Calculated properties

LiIr3 (Imm2)
functional: RPBE
remark: −0.29 eV on another face
RPBE adsorption energy of N relative to that of O: -0.551 eV